Computed values

| Formula | Space group | System | Functional | Result |
|---|---|---|---|---|
| F₆LiRbRh | P312, trigonal | - | AM05 | lowest zone-centre optic mode frequency (negative when imaginary) 53.54 cm⁻¹ |
| Bi₂Mg₂O₇ | C2/m, monoclinic | on the lattice of Mg2V2O7 | r²SCAN | lowest zone-centre optic mode frequency (negative when imaginary) -185.9 cm⁻¹ |
| NiAs-type PtSn | - | +1.5% biaxial strain in the (0001) plane, other dimensions held | SG4 | lowest zone-centre optic mode frequency (negative when imaginary) 70.07 cm⁻¹ |
| CuPSe | Pmn21 | - | MACE-MPA-0 (machine-learned potential) | lowest zone-centre optic mode frequency (negative when imaginary) 75.48 cm⁻¹ |
| Sr3Al2As4 | C2/c | - | r²SCAN | lowest zone-centre optic mode frequency (negative when imaginary) 56.38 cm⁻¹; average high-frequency dielectric constant 7.981; static refractive index n(0) averaged over directions 2.825 |
| Hf3Ru3GeSi2 | P-62m | - | SevenNet-0 (machine-learned potential) | lowest zone-centre optic mode frequency (negative when imaginary) 56.24 cm⁻¹ |
| HgMg₃S₄ | P4̄3m, cubic | - | PBEsol+D3(BJ) | lowest zone-centre optic mode frequency (negative when imaginary) 47.93 cm⁻¹ |
| TiTa4Re5 | P4/mmm | - | PET-OMat-S (machine-learned potential) | lowest zone-centre optic mode frequency (negative when imaginary) 51.88 cm⁻¹ |